cesium sodium vanadium chloride (CsNaV2Cl8) (R-3, No. 148)
functional: r²SCAN+U+rVV10
formation energy per atom: -1.69 eV atom⁻¹

Pt12ZnIn3 intermetallic (P4/mmm, No. 123)
functional: r²SCAN
formation energy per atom: -0.41 eV atom⁻¹

C6H6N9Na3O3 (P-62c, No. 190)
functional: r²SCAN+rVV10
formation energy per atom: -0.53 eV atom⁻¹

vanadium selenide (V5Se4) (I4/m, No. 87)
functional: GGA-PBEsol
formation energy per atom: -0.71 eV atom⁻¹

FeCo4Al intermetallic (C2/m, No. 12)
functional: r²SCAN
formation energy per atom: -0.20 eV atom⁻¹

In2PSb (I-42d)
functional: HSE
formation energy per atom: -0.26 eV atom⁻¹

CaRh6Zn5 intermetallic (Immm, No. 71)
functional: r²SCAN
formation energy per atom: -0.37 eV atom⁻¹

Cu4TiGeS6 (Cm)
functional: GGA-PBEsol
formation energy per atom: -0.56 eV atom⁻¹